{"formula": "Cu₂HgSiSe₂S₂", "sg": "#5", "xc": "HSE06 with spin–orbit coupling", "undoped Seebeck coefficient with scattering by density of states (600 K) [μV/K]": -981, "undoped Seebeck coefficient with scattering by density of states (900 K) [μV/K]": -658}
{"formula": "P-3m1 BaMg2Bi2(0001) on P4/mmm K2PdCl4(100)", "xc": "r2SCAN+rVV10", "work of separation [J/m²]": 0.477, "shortest distance across [Å]": 2.42, "interface dipole [eV]": 0.461}
{"formula": "AlSiCN", "sg": "#156", "case": "biaxially strained by -1.2% in the (0001) plane", "xc": "LDA", "calculated band gap [eV]": 3.09}
{"formula": "Mn₃Zn₂Al", "sg": "#65", "xc": "PBEsol", "density of states within about 0.2 eV of the Fermi level [states/eV per atom]": 0.600, "spin polarisation near the Fermi level [%]": -30.14, "shear modulus (Hill average) [GPa]": 73.69, "Young's modulus (Hill average) [GPa]": 186.5, "largest spin moment on one atom [μB]": 2.696, "Poisson's ratio (Hill average)": 0.266}
{"formula": "LaTa₅N₄", "sg": "#11", "xc": "r²SCAN", "volume [Å³ per atom]": 13.7}
{"formula": "EuZn₂Sb₂", "sg": "#164", "xc": "r2SCAN+rVV10", "plasma frequency [eV]": 1.51, "rms Fermi velocity [×10⁵ m/s]": 4.55, "resistivity times mean free path [×10⁻¹⁶ Ω m²]": 110, "lowest plasma frequency [eV]": 0.86, "highest plasma frequency [eV]": 1.75, "resistivity times mean free path along best axis [×10⁻¹⁶ Ω m²]": 88.7}
{"formula": "Ta₂Se₃S₆", "sg": "#2", "xc": "r2SCAN+rVV10", "calculated least direct gap [eV]": 0.91, "calculated band gap with spin-orbit coupling [eV]": 0.75}
{"formula": "Ba₄AuAsO", "sg": "#63", "xc": "r2SCAN+rVV10", "electrons per atom (filled shells, As 4p)": 4.8, "band centre from the Fermi level (filled shells, As 4p) [eV]": -1.91, "electrons per atom (filled shells, O 2p)": 5.3, "band centre from the Fermi level (filled shells, O 2p) [eV]": -3.73}
{"formula": "γ-Si3N4", "sg": "Fd-3m", "xc": "r²SCAN", "energy above hull [meV/atom]": 161, "cohesive energy [eV/atom]": 5.86, "density [g/cm³]": 4.03, "experiment": "density 4 g/cm³ (cubic spinel, X-ray density, X-ray diffraction); Si3N4 (hexagonal): cohesive energy 5.93 eV per atom (atomization energy from thermochemical data at 298 K)"}
{"formula": "Sn₃HfSSe₇", "sg": "#8", "xc": "r2SCAN+rVV10", "formation energy [eV per atom]": -0.72}
{"formula": "zinc-blende GaAs", "sg": "F-43m", "case": "In on Ga's site next to O on As's site", "xc": "r²SCAN", "metastable transition level above valence band (+1/0) [eV]": 0.72, "metastable transition level above valence band (0/-1) [eV]": 0.49}
{"formula": "(100)-oriented ZnAl₂S₄ surface", "sg": "#227", "case": "half a layer of Zn termination above 2 S, from the bulk band edges", "xc": "HSE06", "surface electron affinity [eV]": 3.51}
{"formula": "cubic NaBr(100)/cubic Xe(100) stack", "xc": "r2SCAN+rVV10 with HSE06 band edges", "valence offset (film less substrate) [eV]": 1.42, "conduction offset (film less substrate) [eV]": -0.210}
{"formula": "Tutton salt Tl₂Mg(SeO₄)₂·6H₂O", "xc": "r²SCAN", "hole mass (at 4° from the normal to the ab plane) [m_e]": 3.1, "hole mass (at 4° from a) [m_e]": 5.4, "hole mass (along b) [m_e]": 6.6}
{"formula": "In2Al2PAs3", "sg": "R3m", "case": "+2.25% shear strain between [1-100] and [11-20]", "xc": "HSE06", "calculated band gap [eV]": 1.42}
{"formula": "Ag2SeO4", "sg": "Fddd", "xc": "r2SCAN shifted to the HSE06 gap", "calculated onset above band gap [eV]": 0.59, "onset of direct absorption at 10 per μm [eV]": 4.41, "direct absorption at 589 nm [per μm]": 0.00, "efficiency of an ideal solar cell 0.5 μm thick by direct absorption [%]": 6.8}